Calculated properties

Ba2Zn3Si (P-6m2)
functional: HSE
unit cell volume: 170.9 Å³
number of formula units Z: 1